| compound | space group | case | method | result |
|---|---|---|---|---|
| wurtzite beryllium monoxide | - | -0.5% biaxial strain in the (0001) plane | DFT-PBE | energy relative to the unstrained cell 0.730 meV/atom; mean in-plane stress, positive in tension -2.637 GPa |
| MgO$_{3}$Zn$_{2}$ | I4/mmm, No. 139 | -0.75% uniaxial strain along [001] | DFT-PBEsol | energy relative to the unstrained cell 0.403 meV/atom |
| zinc-blende indium monophosphide | F$\bar{4}$3m, No. 216 | -1.2% uniaxial strain along [110] | Vashishta (force field) | energy relative to the unstrained cell 0.962 meV/atom; uniaxial stress, positive in tension -1.016 GPa |
| BrKO$_{3}$ | R3m, No. 160 | +2.4% biaxial strain in the (0001) plane | DFT-r2SCAN | energy relative to the unstrained cell 2.385 meV/atom; mean in-plane stress, positive in tension 1.002 GPa |